Calculated properties

CoCaO₃ (Pnma) was studied in DFT (r2SCAN), where its unit-cell volume (20 atoms) equals 200.8 Å³. Within DFT-PBEsol, Y₂C electride is found to have a unit-cell volume (hexagonal axes) of 200.3 Å³ and a number of atoms in the cell of 9. Within rSCAN, Pt₃Fe (P4/mmm) (remark: not the ground state) is found to have a unit-cell volume (4 atoms) of 58.55 Å³. WSeTe (Pm) was studied in PBE+D3(BJ), where its unit-cell volume equals 268.4 Å³ and its number of atoms in the cell equals 12. Within optB88-vdW, CaSrPI (Pmm2) is found to have a unit-cell volume (4 atoms) of 168.3 Å³ and a volume per atom of 42.06 Å³. Ni₃PtCo₃ (P6₃/m) was studied in DFT (r2SCAN), where its unit-cell volume equals 160.0 Å³, its number of formula units Z equals 2 and its volume per atom equals 11.43 Å³. Within PET-OMAD-S (machine-learned potential), 3R-GaCuO₂ is found to have a unit-cell volume (hexagonal axes, Z = 3) of 130.9 Å³. ordered BeCd₀.₅Zn₁.₅Te₃ (P3m1) was studied in DFT (r2SCAN), where its unit-cell volume equals 331.6 Å³ and its number of atoms in the cell equals 12.